{"formula": "Cr1 W3", "sg": "Fm-3m", "xc": "r²SCAN", "unit cell volume [Å³]": 238.2, "number of formula units Z": 4}
{"formula": "Ga2AlNAs2", "sg": "Cm", "xc": "HSE12", "unit cell volume [Å³]": 217.5, "number of atoms in the cell": 12}